According to r2SCAN, MnVTa (space group Cmcm) has an energy above hull of 84 meV/atom, a cohesive energy of 5.38 eV/atom, a states at Fermi level of 0.49 per eV per atom, an unenhanced Sommerfeld coefficient of 3.45 mJ/(mol K²), a density of 11.47 g/cm³ and a formation energy with spin-orbit coupling of -0.101 eV/atom.